First-principles data

Calculations on Ca5Zn2Bi (I4/mcm) with r2SCAN yield an elastic tensor component C$_{11}$ of 49.9 GPa, an elastic tensor component C$_{12}$ of 19.8 GPa, an elastic tensor component C$_{13}$ of 27.3 GPa, an elastic tensor component C$_{33}$ of 35.3 GPa, an elastic tensor component C$_{44}$ of 24.8 GPa and an elastic tensor component C$_{66}$ of 14.5 GPa.